Simulation summary

- RbK₂H₃ (#164): r2SCAN me* (DOS) 1.2 m_0, effective density of states at the conduction band edge at 300 K 3.2e+19 cm^-3, splitting between the lowest and second-lowest conduction bands 1.16 eV, valence-band hole effective mass 1.6 m_0, hole DOS effective mass 5.1 m_0, valence band effective density of states Nv at 300 K 2.9e+20 cm^-3
- Li4WO5 (P-1): r2SCAN me* (DOS) 7.7 m_0, effective density of states at the conduction band edge at 300 K 5.4e+20 cm^-3, splitting between the lowest and second-lowest conduction bands 0.10 eV, valence-band hole effective mass 4.0 m_0, hole DOS effective mass 9.2 m_0, valence band effective density of states Nv at 300 K 7e+20 cm^-3
- Na₂Li₂OsO₆ (#162): r2SCAN me* (DOS) 2.2 m_0, effective density of states at the conduction band edge at 300 K 8.2e+19 cm^-3, splitting between the lowest and second-lowest conduction bands 0.35 eV, valence-band hole effective mass 4.8 m_0, hole DOS effective mass 12 m_0, valence band effective density of states Nv at 300 K 1.1e+21 cm^-3
- AgBrCl6 (P-1): r²SCAN+rVV10 me* (DOS) 1.3 m_0, effective density of states at the conduction band edge at 300 K 3.6e+19 cm^-3, splitting between the lowest and second-lowest conduction bands 0.88 eV, valence-band hole effective mass 2.5 m_0, hole DOS effective mass 5.4 m_0, valence band effective density of states Nv at 300 K 3.1e+20 cm^-3
- CsY(BH4)4 (I41/a): r2SCAN me* (DOS) 4.6 m_0, effective density of states at the conduction band edge at 300 K 2.5e+20 cm^-3, splitting between the lowest and second-lowest conduction bands 0.00 eV, valence-band hole effective mass 11 m_0, hole DOS effective mass 13 m_0, valence band effective density of states Nv at 300 K 1.2e+21 cm^-3
- allochalcoselite (PbCu₆O₂(SeO₃)₂Cl₅): r²SCAN+rVV10 me* (DOS) 4.3 m_0, effective density of states at the conduction band edge at 300 K 2.2e+20 cm^-3, energy separation to the next conduction band of the same spin 0.13 eV, hole DOS effective mass 17 m_0, valence band effective density of states Nv at 300 K 1.7e+21 cm^-3, energy separation to the next valence band of the same spin 0.03 eV
- Tl₃TmBi₂Se₆ (#12): r²SCAN+rVV10 me* (DOS) 0.38 m_0, effective density of states at the conduction band edge at 300 K 6e+18 cm^-3, splitting between the lowest and second-lowest conduction bands 0.80 eV, valence-band hole effective mass 0.76 m_0, hole DOS effective mass 0.99 m_0, valence band effective density of states Nv at 300 K 2.5e+19 cm^-3
- TlBaUBr₆ (#163): r²SCAN+U me* (DOS) 2.8 m_0, effective density of states at the conduction band edge at 300 K 1.2e+20 cm^-3, energy separation to the next conduction band of the same spin 0.00 eV, separation between Ec↑ and Ec↓ 0.31 eV, hole DOS effective mass 27 m_0, valence band effective density of states Nv at 300 K 3.5e+21 cm^-3
- CaU₂O₆ (#71): r²SCAN+U me* (DOS) 2.1 m_0, effective density of states at the conduction band edge at 300 K 7.7e+19 cm^-3, energy separation to the next conduction band of the same spin 0.22 eV, valence-band hole effective mass 9.0 m_0, hole DOS effective mass 15 m_0, valence band effective density of states Nv at 300 K 1.5e+21 cm^-3
- Sr₂CoHfO₆ (#225): r²SCAN+U me* (DOS) 3.1 m_0, effective density of states at the conduction band edge at 300 K 1.3e+20 cm^-3, energy separation to the next conduction band of the same spin 0.29 eV, valence-band hole effective mass 2.0 m_0, hole DOS effective mass 4.3 m_0, valence band effective density of states Nv at 300 K 2.3e+20 cm^-3
- RbLi₆IrO₆ (#166): r2SCAN me* (DOS) 13 m_0, effective density of states at the conduction band edge at 300 K 1.2e+21 cm^-3, energy separation to the next conduction band of the same spin 0.00 eV, valence-band hole effective mass 11 m_0, hole DOS effective mass 11 m_0, valence band effective density of states Nv at 300 K 8.8e+20 cm^-3
- Na₂TaPN₄ (#82): r2SCAN me* (DOS) 1.1 m_0, effective density of states at the conduction band edge at 300 K 2.8e+19 cm^-3, splitting between the lowest and second-lowest conduction bands 0.84 eV, valence-band hole effective mass 2.3 m_0, hole DOS effective mass 6.5 m_0, valence band effective density of states Nv at 300 K 4.2e+20 cm^-3
- SrAg(SeO₃)₂ (#15): r2SCAN me* (DOS) 12 m_0, effective density of states at the conduction band edge at 300 K 1e+21 cm^-3, energy separation to the next conduction band of the same spin 0.00 eV, hole DOS effective mass 18 m_0, valence band effective density of states Nv at 300 K 1.9e+21 cm^-3, energy separation to the next valence band of the same spin 0.00 eV
- NaCrP₂S₆ (#14): r2SCAN me* (DOS) 11 m_0, effective density of states at the conduction band edge at 300 K 8.8e+20 cm^-3, energy separation to the next conduction band of the same spin 0.00 eV, valence-band hole effective mass 7.3 m_0, hole DOS effective mass 9.3 m_0, valence band effective density of states Nv at 300 K 7.2e+20 cm^-3
- Rb₂PbSnBi₂ (#156): r²SCAN+rVV10 me* (DOS) 0.59 m_0, effective density of states at the conduction band edge at 300 K 1.1e+19 cm^-3, splitting between the lowest and second-lowest conduction bands 0.19 eV, valence-band hole effective mass 0.24 m_0, hole DOS effective mass 0.82 m_0, valence band effective density of states Nv at 300 K 1.9e+19 cm^-3
- RaPdCl₆ (#166): r²SCAN+rVV10 me* (DOS) 3.1 m_0, effective density of states at the conduction band edge at 300 K 1.4e+20 cm^-3, splitting between the lowest and second-lowest conduction bands 0.00 eV, valence-band hole effective mass 1.6 m_0, hole DOS effective mass 1.8 m_0, valence band effective density of states Nv at 300 K 5.8e+19 cm^-3